With DFT (r2SCAN), we obtain for Ba2CuOsO6 (I4/mmm) an average phonon frequency ⟨ω⟩ of 268 cm^-1, a Θ_D from the first moment of the phonon DOS of 514 K, a widest phononic band gap of 19 cm^-1, a ZPE of 49.8 meV/atom and an isochoric specific heat capacity (298 K) of 0.338 J g⁻¹ K⁻¹.
Calculations on Fe5Al8 (No. 217) with DFT (r2SCAN) yield an average frequency weighted by the Fe partial VDOS of 194 cm^-1 and an average frequency weighted by the Al partial VDOS of 288 cm^-1.
With DFT (r2SCAN), we obtain for EuGa2As2O7 (No. 155) an average frequency weighted by the Eu partial VDOS of 91 cm^-1, an average frequency weighted by the Ga partial VDOS of 254 cm^-1, an average frequency weighted by the As partial VDOS of 234 cm^-1 and an average frequency weighted by the O partial VDOS of 435 cm^-1.
Calculations on Cr3B7O13Br (No. 219) with r2SCAN+U yield an average frequency weighted by the Cr partial VDOS of 224 cm^-1, an average frequency weighted by the B partial VDOS of 848 cm^-1, an average frequency weighted by the O partial VDOS of 614 cm^-1 and an average frequency weighted by the Br partial VDOS of 95 cm^-1.
With DFT (r2SCAN), we obtain for CaPd3In2 (No. 194) an average frequency weighted by the Ca partial VDOS of 172 cm^-1, an average frequency weighted by the Pd partial VDOS of 109 cm^-1 and an average frequency weighted by the In partial VDOS of 121 cm^-1.
With r2SCAN+rVV10, we obtain for BaAg2Se2 (Pnma) an average frequency weighted by the Ag partial VDOS of 82 cm^-1, an average frequency weighted by the Ba partial VDOS of 77 cm^-1 and an average frequency weighted by the Se partial VDOS of 127 cm^-1.
With DFT (r2SCAN), we obtain for AgCu2VSe4 (No. 111) an average frequency weighted by the Ag partial VDOS of 88 cm^-1, an average frequency weighted by the Cu partial VDOS of 147 cm^-1, an average frequency weighted by the V partial VDOS of 286 cm^-1 and an average frequency weighted by the Se partial VDOS of 162 cm^-1.
Calculations on tantalum monoarsenide (No. 109) with DFT (r2SCAN) yield an average frequency weighted by the Ta partial VDOS of 146 cm^-1 and an average frequency weighted by the As partial VDOS of 224 cm^-1.
With r2SCAN+rVV10, we obtain for Y2MnSe4 (No. 227) an average frequency weighted by the Y partial VDOS of 144 cm^-1, an average frequency weighted by the Mn partial VDOS of 152 cm^-1 and an average frequency weighted by the Se partial VDOS of 137 cm^-1.
Calculations on Sr2TiIrO6 (No. 12) with DFT (r2SCAN) yield an average phonon frequency ⟨ω⟩ of 313 cm^-1, a Θ_D from the first moment of the phonon DOS of 601 K, a widest phononic band gap of 135 cm^-1, a ZPE of 58.3 meV/atom and an isochoric specific heat capacity (298 K) of 0.393 J g⁻¹ K⁻¹.
With r2SCAN+rVV10, we obtain for WMoS4 (No. 187) an average frequency weighted by the W partial VDOS of 177 cm^-1, an average frequency weighted by the Mo partial VDOS of 247 cm^-1 and an average frequency weighted by the S partial VDOS of 330 cm^-1.
Calculations on Ag6Mo2O7ClF3 (No. 156) with DFT (r2SCAN) yield an average frequency weighted by the Ag partial VDOS of 76 cm^-1, an average frequency weighted by the Mo partial VDOS of 274 cm^-1, an average frequency weighted by the O partial VDOS of 409 cm^-1, an average frequency weighted by the Cl partial VDOS of 163 cm^-1 and an average frequency weighted by the F partial VDOS of 253 cm^-1.